Calculated properties

BiPd5 (space group Cmme, No. 67) / PET-OMat-S (machine-learned potential) / unit cell volume (24 atoms): 404.3 Å³ / volume per atom: 16.84 Å³
PtRh3Sn2 (space group Pmc21, No. 26) / r²SCAN / unit cell volume: 192.4 Å³ / number of formula units Z: 2 / volume per atom: 16.03 Å³
Zn6Se7 (space group C2/c) / r2SCAN+rVV10 / unit cell volume: 1192 Å³ / number of formula units Z: 4
O6PbSr2Ti (space group I4/m, No. 87) / PBE / unit cell volume: 273.0 Å³ / number of atoms in the cell: 20 / volume per atom: 13.65 Å³
wurtzite CdTe / WC / unit cell volume (Z = 2): 135.8 Å³
Ta3Sn (space group Pm-3n) / PBEsol / unit cell volume (Z = 2): 145.7 Å³ / volume per atom: 18.21 Å³
KNa2LaI6 (space group R3) / PBEsol / unit cell volume (hexagonal axes): 1262 Å³ / number of atoms in the cell: 30
luzonite-type Ga3InP4 / GFN1-xTB (tight binding) / unit cell volume: 185.0 Å³ / number of formula units Z: 1
Cs2I6LiY (space group Fm-3m, No. 225) / r2SCAN+rVV10 / unit cell volume: 1670 Å³ / number of atoms in the cell: 40
Bi3Na4O12Ta (space group R-3, No. 148) / r²SCAN / unit cell volume (hexagonal axes, 120 atoms): 1678 Å³
Sc3WRu4 (space group P4/mmm) / HSE12 / unit cell volume (8 atoms): 126.6 Å³
BaGaN2Ti5 (space group I4mm, No. 107) / r²SCAN / unit cell volume: 280.1 Å³ / number of formula units Z: 2 / volume per atom: 15.56 Å³
BiK3O9Os2 (space group P-3m1, No. 164) / r²SCAN / unit cell volume (15 atoms): 203.4 Å³
GdIn2O6Y (space group Cm, No. 8) / SevenNet-0 (machine-learned potential) / unit cell volume: 295.4 Å³ / number of formula units Z: 2 / volume per atom: 14.77 Å³
Ba4O12Sn3Zr (space group Im-3m, No. 229) / rigid-ion Morse (force field) / unit cell volume (Z = 2): 569.0 Å³
AlGaS3 (space group R3m, No. 160) / HSE06+D3 / unit cell volume (hexagonal axes, Z = 3): 278.9 Å³ / volume per atom: 18.59 Å³